DFT results

Q: What does r²SCAN+rVV10 give for C12H12N2O3S [P-1]?
A: The energy above hull is 322 meV/atom, the cohesive energy is 4.84 eV/atom and the density is 1.54 g/cm³.

Task: estimate the r2SCAN result for Li2HP3O9 [P1].
Answer: energy above hull 5 meV/atom, cohesive energy 5.01 eV/atom and density 2.71 g/cm³

Q: What does r²SCAN+rVV10 give for C28H26Cl6N4Pt [P-1]?
A: The energy above hull is 183 meV/atom, the cohesive energy is 4.93 eV/atom, the density is 1.92 g/cm³ and the formation energy with spin-orbit coupling is -0.162 eV/atom.

Task: estimate the r2SCAN result for O6PdTeTi [P-31c].
Answer: energy above hull 58 meV/atom, cohesive energy 4.72 eV/atom, density 5.93 g/cm³ and formation energy with spin-orbit coupling -1.587 eV/atom

Task: estimate the r2SCAN result for AgO8PdS2 [C2/m].
Answer: energy above hull 0.0 meV/atom, cohesive energy 4.01 eV/atom and density 4.37 g/cm³

Task: estimate the r²SCAN+rVV10 result for C2H6Cd3I6N2O2 [Pnnm].
Answer: energy above hull 62 meV/atom, cohesive energy 3.37 eV/atom, density 4.34 g/cm³ and formation energy with spin-orbit coupling -0.624 eV/atom

Task: estimate the r²SCAN+rVV10 result for In3Pu2Te6U [C2/m].
Answer: energy above hull 64 meV/atom, cohesive energy 3.91 eV/atom and density 7.32 g/cm³

Q: What does r2SCAN give for Ag3Bi3TiS8 [R-3m]?
A: The energy above hull is 30 meV/atom, the cohesive energy is 3.44 eV/atom, the density is 6.09 g/cm³ and the formation energy with spin-orbit coupling is -0.463 eV/atom.

Task: estimate the r2SCAN result for C6Cs2FeKN6 [P21/c].
Answer: energy above hull 93 meV/atom, cohesive energy 5.28 eV/atom and density 2.47 g/cm³